At the r2SCAN + spin-orbit coupling level, antiperovskite Fe$_{3}$SnC shows an orbital magnetic moment of tin with spins along [111] of -0.002 μ_B, an orbital magnetic moment of iron with spins along [1 −1 0] of 0.050 μ_B and an orbital magnetic moment of tin with spins along [1 −1 0] of 0.000 μ_B.
According to r2SCAN + spin-orbit coupling, MoCo$_{2}$Ir (Cmcm) has an orbital moment per Co atom (M ∥ c) of 0.050 μ_B, an orbital moment per Ir atom (M ∥ c) of -0.009 μ_B and an orbital moment μ$_{L}$ of Co for b-axis magnetisation of 0.046 μ_B.
According to r2SCAN + spin-orbit coupling, Hf2VFe3 (R-3m) has an orbital moment per Hf atom (M ∥ c) of -0.012 μ_B, a vanadium orbital moment m$_{orb}$ for S ∥ a of -0.038 μ_B and an iron orbital moment m$_{orb}$ for S ∥ a of 0.046 μ_B.
According to r2SCAN + spin-orbit coupling, MnTaS$_{4}$ (C2/m) has an orbital moment μ$_{L}$ of Ta for b-axis magnetisation of -0.021 μ_B.
According to r2SCAN + spin-orbit coupling, Cr$_{3}$NiRh$_{4}$ (I4/mmm) has an orbital moment per Ni atom (M ∥ c) of 0.059 μ_B, a nickel orbital moment m$_{orb}$ for S ∥ a of 0.055 μ_B and a rhodium orbital moment m$_{orb}$ for S ∥ a of 0.019 μ_B.
At the r2SCAN + spin-orbit coupling level, Al$_{2}$CrO$_{5}$ (Cmcm) shows an orbital moment per Cr atom (M ∥ c) of -0.031 μ_B and an orbital moment μ$_{L}$ of Cr for spins parallel to [1 0.01 0] of -0.031 μ_B.
According to r2SCAN + spin-orbit coupling, CoRh$_{2}$Ir (I4/mmm) has a cobalt orbital moment m$_{orb}$ for S ∥ a of 0.082 μ_B and a rhodium orbital moment m$_{orb}$ for S ∥ a of 0.004 μ_B.
According to r2SCAN + spin-orbit coupling, FeNi2RhN (P4/mmm) has a nitrogen orbital moment m$_{orb}$ for S ∥ a of 0.002 μ_B.
According to r2SCAN + spin-orbit coupling, Zr$_{2}$FeZn (P4/mmm) has an orbital moment per Fe atom (M ∥ c) of 0.039 μ_B.
At the r2SCAN + spin-orbit coupling level, Ta$_{3}$FeRu$_{4}$ (Pmmm) shows an iron orbital moment m$_{orb}$ for S ∥ a of 0.066 μ_B.
At the r2SCAN + spin-orbit coupling level, Ni9CuSn2 (P4/mmm) shows an orbital moment per Cu atom (M ∥ c) of 0.005 μ_B and a copper orbital moment m$_{orb}$ for S ∥ a of 0.003 μ_B.
According to r2SCAN + spin-orbit coupling, AgFeCr$_{2}$O$_{8}$ (P-3m1) has an orbital moment per Ag atom (M ∥ c) of 0.002 μ_B and a silver orbital moment m$_{orb}$ for S ∥ a of 0.004 μ_B.